Computed values

DFT (r2SCAN) predicts that Ca4HgCdPb2 in R-3m has an interband ε2 at 0.5 eV of 122, an interband ε2 at 0.75 eV of 49, an interband ε2 at 1 eV of 70, an interband ε2 at 1.25 eV of 41, an interband ε2 at 1.5 eV of 23 and an interband ε2 at 2 eV of 11.